Calculated properties

As₂PSb₃Sr₃Zn₆ in P31m; PET-OMAD-S (machine-learned potential); conventional cell volume (Z = 1): 355.7 Å³; volume per atom: 23.71 Å³